DFT results

Within r²SCAN+rVV10, monoclinic Ir₄Si₅ (001)/tetragonal niobium phosphide (001) is found to have a minimum interfacial distance of 2.32 angstrom.
Within r²SCAN+rVV10, tetragonal tin (110)/trigonal tellurium (101̄0) is found to have a minimum interfacial distance of 2.93 angstrom and an interfacial dipole energy of -0.0461 eV.
Within r²SCAN+rVV10, trigonal silica (011̄1)/cubic hafnium oxide (110), coincidence cell 2 is found to have a minimum interfacial distance of 1.61 angstrom.
face-centered cubic silver (100)/cubic potassium zinc fluoride (100) was studied in r²SCAN+rVV10, where its minimum interfacial distance equals 2.55 angstrom and its interfacial dipole energy equals -0.202 eV.
cubic magnesium aluminate (100)/cubic sodium chloride (100) was studied in r²SCAN+rVV10, where its minimum interfacial distance equals 2.15 angstrom.
Within r²SCAN+rVV10, rhombohedral Zr₃O (101̄1)/cubic sodium chloride (100) is found to have a minimum interfacial distance of 2.50 angstrom and an interfacial dipole energy of 1.19 eV.
tetragonal niobium arsenide (001)/tetragonal Ir₃Si (001) was studied in r²SCAN+rVV10, where its minimum interfacial distance equals 2.59 angstrom and its work function of the film minus that of the substrate equals -0.95 eV.
Within r²SCAN+rVV10, tetragonal AgLaOS (001)/monoclinic boron carbide (010) is found to have a minimum interfacial distance of 1.87 angstrom.
Within r²SCAN+rVV10, tetragonal zinc tin phosphide (110)/tetragonal HgCdTe₂ (100) [zincblende (110)] is found to have a minimum interfacial distance of 2.43 angstrom.
P3221 SiO2(10-10) on Pna21 LiB3O5(100) was studied in r²SCAN+rVV10, where its minimum interfacial distance equals 1.40 angstrom.
Within r²SCAN+rVV10, Pm-3m Sr3SnO(111) on P3121 BiPO4(0001) is found to have a minimum interfacial distance of 2.42 angstrom and an interfacial dipole energy of -1.90 eV.
Within r²SCAN+rVV10, cubic Co₂MnSi (110)/rhombohedral sodium bifluoride (011̄2) is found to have a minimum interfacial distance of 2.11 angstrom and an interfacial dipole energy of 0.86 eV.
Pm-3m Ba3SnO(111) on P63/mmc InSe(0001) was studied in r²SCAN+rVV10, where its minimum interfacial distance equals 2.59 angstrom and its interfacial dipole energy equals -2.24 eV.
Within r²SCAN+rVV10, hexagonal vanadium aluminum carbide (0001)/tetragonal iron trigallide (111) is found to have a minimum interfacial distance of 2.39 angstrom and an interfacial dipole energy of 0.61 eV.
I4/mcm Ta5Ge3(101) on P63/mmc AgCoO2(0001) was studied in r²SCAN+rVV10, where its minimum interfacial distance equals 1.98 angstrom and its interfacial dipole energy equals 0.55 eV.
rhombohedral Bi₃Se₄ (0001)/hexagonal beryllium oxide (101̄0) was studied in r²SCAN+rVV10, where its minimum interfacial distance equals 2.89 angstrom and its interfacial dipole energy equals -0.25 eV.
Within r²SCAN+rVV10, tetragonal Pd₄Se (110)/rhombohedral RbLaS₂ (0001) is found to have a minimum interfacial distance of 2.38 angstrom and an interfacial dipole energy of 4.00 eV.
Within r²SCAN+rVV10, P63/mcm Zr5Al3C(10-11) on Fm-3m Au(110), fit 2 is found to have a minimum interfacial distance of 2.24 angstrom.
Within r²SCAN+rVV10, I41md TaP(103) on C2/m Al2O3(100) is found to have a minimum interfacial distance of 2.95 angstrom and an interfacial dipole energy of 0.28 eV.
α-Pt₂Si (101)/monoclinic aluminum niobate (001), coincidence cell 2 was studied in r²SCAN+rVV10, where its minimum interfacial distance equals 2.34 angstrom and its interfacial dipole energy equals 0.541 eV.
Within r²SCAN+rVV10, hexagonal magnesium (101̄1)/rhombohedral Ga₇Te₁₀ (011̄2) is found to have a minimum interfacial distance of 2.69 angstrom and an interfacial dipole energy of -0.950 eV.
Within r²SCAN+rVV10, silica (101) (I4̄2d)/hexagonal molybdenum diselenide (0001) is found to have a minimum interfacial distance of 2.38 angstrom.
Within r²SCAN+rVV10, P63/mmc Re(0001) on R-3m B6P(10-11) is found to have a minimum interfacial distance of 2.26 angstrom and an interfacial dipole energy of -0.60 eV.
Within r²SCAN+rVV10, rhombohedral PdCoO₂ (011̄2)/monoclinic V₂Se₉ (110) is found to have a minimum interfacial distance of 1.93 angstrom and an interfacial dipole energy of 0.05 eV.